With DFT-r2SCAN, we obtain for the silver platinum fluoride AgPtF6 (space group P-1) a formation energy of -1.47 eV/atom.